At the r²SCAN+rVV10 shifted to the HSE06 gap level, C₃₂H₁₈F₄ (P1̄) shows a refractive index at long wavelengths of 1.96, an electronic permittivity of 3.86, a refractive index at 589 nm of 2.14, a birefringence at long wavelengths of 0.773, a birefringence at 589 nm of 1.107 and an onset of direct absorption at 1 per μm of 2.74 eV.
At the r2SCAN level, B2Al6N4Sb3As (Cm) (remark: doubtful: it includes the strain energy of another functional's geometry) shows a formation energy of -0.1 eV/atom.
According to r2SCAN, In₂Al (C2/c) has an elastic constant (C46) of 0.9 GPa.
At the r²SCAN+U level, TmNiO₃ (P2₁/c) shows a net moment without 4f moments of 1 μB per formula unit and a magnetisation without 4f moments of 0.23 T.
According to HSE06, the S_C-Fᵢ complex in 4H-SiC has a binding energy (positive if they attract) (S_C(+2) + F_i(+1) → S_C–F_i(+3)) of -0.52 eV, a binding energy (positive if they attract) (S_C(+2) + F_i(-1) → S_C–F_i(+1)) of 1.23 eV, a binding energy (positive if they attract) (S_C(+1) + F_i(-1) → S_C–F_i(0)) of 0.92 eV and a binding energy (positive if they attract) (S_C(0) + F_i(-1) → S_C–F_i(-1)) of 0.56 eV.
According to r²SCAN+rVV10, Li₂O–GeO₂ glass (30 mol% Li₂O, 70 mol% GeO₂) (remark: a learned potential made the glass; this method failed its lab check; its conductivities tend to be low) has a Allen-Feldman thermal conductivity (600 K) of 0.925 W/(m K).
At the r2SCAN level, SrGaTlS₄ (P4/nbm) shows a volume of 25 Å³/atom.
According to r2SCAN, BaSb₂Xe₅F₂₂ (Fmmm) has a percent change of axes for 1 percent of volume (a) of 0.46, a percent change of axes for 1 percent of volume (b) of 0.34 and a percent change of axes for 1 percent of volume (c) of 0.20.
At the r2SCAN level, TmPO₄ (I4₁/amd) (temp. 300 K) shows a lattice thermal conductivity of 16 W/(m K), an isotopically pure lattice thermal conductivity of 16 W/(m K), a lattice thermal conductivity in 100 nm grains of 8.7 W/(m K), a lattice thermal diffusivity of 6.8 mm²/s, an isochoric heat capacity of 2.38 MJ/(m³ K) and a heat capacity weighted anharmonic linewidth percent of frequency of 1.1.
At the PBEsol level, Al3As2Bi (P3m1) shows a volume of 26 Å³/atom.
According to r2SCAN, MgGaAl₆ (Amm2) has an absorption of a small sphere in water (400 to 700 nm) of 2.9 μm²/μm³ and an absorption of a small sphere in water (700 to 1350 nm) of 1.1 μm²/μm³.
At the r2SCAN level, Fe₂PtSe₉ (P2₁) shows a formation energy of -0.2 eV/atom.
At the AM05 level, Pd₃AgAuSn (Pm) shows a density of states within about 0.4 eV of the Fermi level of 0.316 states/eV per atom.
At the r2SCAN level, CaNiGeSi₂ (I4mm) shows a plasma frequency of 4.50 eV, a rms Fermi velocity of 6.87 ×10⁵ m/s, a resistivity times mean free path of 17.5 ×10⁻¹⁶ Ω m², a lowest plasma frequency of 3.75 eV, a highest plasma frequency of 4.83 eV and a resistivity times mean free path along best axis of 16.2 ×10⁻¹⁶ Ω m².
At the r2SCAN level, NaCo5S8 (C2/m) shows a theoretical least direct gap of 0.76 eV.
According to HSE06, TiCoSi (P6̄2m) has a lowest optical phonon at the zone centre (negative if imaginary) of 78.25 cm⁻¹.
According to r²SCAN+rVV10, Cs₂GaSb₂ (Pnma) has a shear modulus of 9.5 GPa, a Young's modulus of 23.8 GPa, a Poisson ratio of 0.26, a density of 4.60 g/cm³, a hydrostatic bulk modulus of 16.4 GPa and a universal anisotropy index of 0.81.
According to r2SCAN, LaNi2Al (P63/mmc) has a theoretical band gap of 0.0 eV.
At the r²SCAN+rVV10 level, LiAlO₂(100) (γ-LiAlO2 structure) with an Ag(111) overlayer (remark: this method failed a lab check: a work of adhesion's change between two substrates) shows a work of separation of 0.51 J/m², a work of adhesion (at most twice the metal's surface energy) of 0.51 J/m² and a contact angle of 126 degrees.
At the r²SCAN+rVV10 with HSE06 band edges level, F-43m AlP(110) on P-3m1 Mg3Sb2(0001) shows a valence offset (film less substrate) of -1.20 eV and a conduction offset (film less substrate) of 0.549 eV.
According to r2SCAN, CaRuF6 (P312) has a quadrupole coupling size (Ru) of 275 MHz, a highest NQR line (Ru) of 82.6 MHz, a field gradient Vzz (F) of 14.1 ×10²¹ V/m² and a field gradient's asymmetry (F) of 0.28.
According to r²SCAN+rVV10, fcc Au(100) on an orthorhombic SrRuO₃(010) substrate has a work of separation of 1.49 J/m², a shortest distance across of 2.28 Å and a contact potential of 0.54 eV.
At the isotropic Eliashberg theory in PBEsol level, Sc₄RuAl₃ (Im3̄m) shows a superconducting temperature by isotropic Eliashberg theory of 11.0 K.
At the r2SCAN level, SrRh₂Ga₂B (P4/mmm) shows an interband ε2 (3 eV) of 12 and an interband ε2 (5 eV) of 6.7.
According to r2SCAN, MgPt3In5 (C2/c) has a formation energy of -0.6 eV/atom.
According to r²SCAN, against HSE06's band edges, the Sn_V defect in Ca₇V₃N₉ (P2₁/m) has a defect's acceptor level, above the valence-band top of 0.29 eV, a defect's deepest level, from the nearer band edge of 0.29 eV, a peak of the defect's emission of 0.58 eV and a defect's classical barrier to capture of 0.23 eV.
At the r2SCAN level, Ca₃Ir₄Al₇ (C2/m) (remark: metallic, and in good metals electrons carry most of the heat) shows a bulk over shear modulus of 2.36, a longitudinal sound speed of 4.73 km/s, a transverse sound speed of 2.46 km/s, a mean sound speed of 2.76 km/s, a Debye temperature of 312 K and a minimum lattice thermal conductivity of 0.78 W/(m K).
At the strained cells' stresses (r²SCAN) level, spinel CuInSnS₄ (Imma) shows a longitudinal modulus, as AMSET was given it of 126 GPa.
At the r2SCAN level, La₂RuAg (P2/m) shows a theoretical band gap of 0.0 eV.
At the r²SCAN+rVV10 with HSE06 band edges level, the Ho_Th defect in Rb₂SrThS₄ (P2/m) shows a zero phonon line (electron capture at charge 0) of 2.32 eV, a relaxation energy (electron capture at charge 0) of 0.64 eV, a mean phonon energy (electron capture at charge 0) of 21 meV, a lower bound on the Huang Rhys factor (electron capture at charge 0) of 30.4, a classical barrier to nonradiative capture (electron capture at charge 0) of 1.10 eV and an emission peak if radiative (electron capture at charge 0) of 1.68 eV.
At the r2SCAN level, PbAs₂O₄ (P2₁/c) shows a mean phonon frequency (Pb) of 81 cm-1, a mean phonon frequency (As) of 231 cm-1 and a mean phonon frequency (O) of 415 cm-1.
According to r²SCAN+U, LaVO₃ (P2₁/c) has a vibrational free energy (50 K) of 59 meV/atom, a vibrational free energy (100 K) of 57 meV/atom, a vibrational free energy (200 K) of 48 meV/atom, a vibrational free energy (298 K) of 30 meV/atom, a vibrational free energy (600 K) of -63 meV/atom and a vibrational free energy (1000 K) of -242 meV/atom.